Sc₆CoZn₅ (Cmmm, orthorhombic) was studied in r²SCAN, where its DOS at the Fermi level equals 0.63 per eV per atom.

Within r²SCAN, ScNbO₄ (C2/m, monoclinic) (remark: without LO-TO splitting) is found to have an ω_max(Γ) of 864 1/cm.